Formula; Case; Method; Remark; Surface energy [J m-2]
monoclinic Cu2GeS3; (001)-oriented surface; r2SCAN; may be polar; 0.40